Computed values

formula, space group, system, method, remark, result
CdAg2GeTe3Se, Cm, holes, r2SCAN+SOC, "The undoped crystal's own electrons and holes change the coefficient by 10 μV/K or more up to 10¹⁸ per cm³ at 300 K, up to 10¹⁹ at 600 K and up to 10²⁰ at 900 K, and the second set's often at heavier doping and lower temperature too. Those values, of which some even have their sign reversed, hang on the gap, and on giving electrons and holes the same relaxation time. r2SCAN usually makes a gap too narrow. HSE06 gives these bands a gap of 0.50 eV", maximum power factor per unit relaxation time (PF/τ) at 300 K 11 ×10¹⁰ W/(m K² s); maximum power factor per unit relaxation time (PF/τ) at 600 K 31 ×10¹⁰ W/(m K² s); maximum power factor per unit relaxation time (PF/τ) at 900 K 48 ×10¹⁰ W/(m K² s)
MoWNbSe6, Cm, -, DFT (r2SCAN), -, density of states N(E) averaged over approximately E_F ± 0.2 eV 0.391 states/eV per atom
γ-silver(I) iodide, -, holes, r2SCAN+SOC, -, Seebeck coefficient α for a doping density of 1e+18/cm³ at 300 K 511 uV/K; Seebeck coefficient α for a doping density of 1e+19/cm³ at 300 K 315 uV/K; Seebeck coefficient α for a doping density of 1e+20/cm³ at 300 K 137 uV/K; Seebeck coefficient α for a doping density of 1e+21/cm³ at 300 K 39 uV/K
Se8S, C2, -, DFT (r2SCAN), -, calculated bandgap 1.43 eV
Au6AgMg5, Immm, -, DFT (r2SCAN), -, bulk modulus K 96 GPa
CoSr2RaO5, I4/mcm, -, r2SCAN+U, -, electric field gradient V_zz at Ra -23.7 ×10²¹ V/m²; (V_xx − V_yy)/V_zz at the Ra site 0.00; electric field gradient V_zz at Sr -7.16 ×10²¹ V/m²; (V_xx − V_yy)/V_zz at the Sr site 0.43; absolute value of the nuclear quadrupole coupling constant of strontium 52.8 MHz; highest-frequency Sr NQR line 8.67 MHz
InZnCuSc, F-43m, -, DFT (r2SCAN), -, E_form -0.33 eV atom⁻¹
TaSe3, P21/m, "(100) surface, ending in half a plane of Se over half a plane of Se and Ta", r2SCAN+rVV10, -, electron work function 5.60 eV
MoSc3O6, R-3, -, r2SCAN+U and HSE06, -, wavenumber of the most intense infrared band 417 cm^-1; intensity of the strongest infrared line 1903 km/mol; sum of IR intensities 9773 km/mol; largest ω_LO among the polar modes 724 cm^-1
Ir2Mg3La, C2/m, -, DFT (r2SCAN), -, E_form -0.46 eV atom⁻¹
nickel diphosphide (NiP2), P2_1/c, -, DFT (r2SCAN), -, bulk modulus K 131 GPa
PtZrHfS6, P3m1, -, HSE06+D3(BJ), without LO-TO splitting, ω_max(Γ) 377 cm^-1
Mo3Si on Ga2AsP(110), -, -, r2SCAN with HSE06 band edges, this method failed a lab check: a barrier's change between two contacts on one III–V crystal; this method failed a lab check: a barrier's change between two nitrides or other such compounds on Si or Ge, n-type SBH 0.84 eV; p-type SBH 0.97 eV
ZrO2, Pca21, Ba on Zr's site, DD-RSH-CAM, -, trap level E_t − E_v (0/-2) 2.28 eV; trap depth E_c − E_t (0/-2) 4.16 eV
ZnPt2Ni, P4/mmm, -, DFT (r2SCAN), "metallic, and in good metals electrons carry most of the heat", ratio of bulk to shear moduli (K/G) 2.72; longitudinal acoustic velocity 4.50 km s⁻¹; shear wave velocity 2.24 km s⁻¹; v_m 2.51 km s⁻¹; Debye temperature θ_D 313 K; κ_min 0.88 W/mK
ZrHfS, C2/m, -, DFT (r2SCAN), -, "colour parameter L* 76; CIELAB a* (+ red, − green) -6; b* coordinate in CIELAB colour space 1; CIE 1976 a,b chroma 6"
In2CaAs2, R-3m, -, r2SCAN+SOC, "The undoped crystal's own electrons and holes change the coefficient by 10 μV/K or more up to 10¹⁸ per cm³ at 600 K and up to 10¹⁹ at 900 K, and the second set's often at heavier doping and lower temperature too. Those values hang on the gap, and on giving electrons and holes the same relaxation time. r2SCAN usually makes a gap too narrow. HSE06 gives these bands a gap of 0.44 eV", ratio of electrical conductivity to relaxation time at 600 K without doping 0.12 ×10¹⁸ per Ω m s; ratio of electrical conductivity to relaxation time at 900 K without doping 0.62 ×10¹⁸ per Ω m s
Ga3Te3I, Pnma, -, hybrid DFT (HSE06), -, calculated E_g^dir 2.14 eV; calculated band gap including spin-orbit coupling 1.87 eV; calculated E_g^dir (with SOC) 1.91 eV
Rh2NbTa, P4/mmm, -, DFT (r2SCAN), -, bulk modulus K 245 GPa
InBS2, R-3m, -, DFT (r2SCAN), -, electron mass m* in the basal (ab) plane 0.99 m_e; electron m* (∥ c) 0.62 m_e
NpNa2F6, P321, -, r2SCAN+U, -, E above hull 0.0 meV atom⁻¹; density 5.86 g cm⁻³
Zn6Pt2Ir, C2/m, -, DFT (r2SCAN), -, elastic stiffness constant C46 -3.5 GPa
AsP3, Pm, -, r2SCAN+rVV10, without LO-TO splitting, ω_max(Γ) 397 cm^-1
zinc tetraphosphide (ZnP4), P4_12_12, -, HSE06+SOC, -, "σ_a/τ (undoped, 900 K) 0.0015 ×10¹⁸ per Ω m s; σ_cc/τ at zero doping and T = 900 K 0.0012 ×10¹⁸ per Ω m s"
Tl3CmBr6, P2_1/c, -, r2SCAN+rVV10, -, volume per atom 35.1 Å³/atom
AlGaO3, R-3, -, hybrid DFT (HSE06), -, magnetic moment 0.00 μB/atom
C9H14Br2N4, P2_1/m, -, r2SCAN+rVV10, -, elastic stiffness constant C11 13.9 GPa; elastic stiffness constant C12 10.6 GPa; elastic stiffness constant C13 11.0 GPa; elastic stiffness constant C22 24.6 GPa; elastic stiffness constant C23 10.9 GPa; elastic stiffness constant C33 22.2 GPa
RaN2, C2/c, -, DFT (r2SCAN), -, square root of the per-axis mean-square displacement (MSD) of Ra at 298 K 0.098 angstrom; square root of the per-axis mean-square displacement (MSD) of N at 298 K 0.111 angstrom
Ga2Mg2Ba, I4/mmm, -, DFT (r2SCAN), -, reflectivity for light of wavelength 450 nm 50 %; reflectivity for light of wavelength 550 nm 55 %; reflectivity for light of wavelength 633 nm 58 %; reflectivity for light of wavelength 650 nm 59 %
LaIr2Si2, P4/nmm, -, DFT (r2SCAN), -, N_5d(E_F) of La in states/(eV·La atom) 0.68; N_4f(E_F) of La in states/(eV·La atom) 0.093; N_5d(E_F) of Ir in states/(eV·Ir atom) 0.43; N_3p(E_F) of Si in states/(eV·Si atom) 0.38
UTl4Te5, I4/m, -, hybrid DFT (HSE06), -, calculated bandgap 0.00 eV
MgHg2ZnTe4, I-4, (100) surface, r2SCAN+rVV10, perhaps lowered by a distortion, surface energy per unit area 0.49 J/m2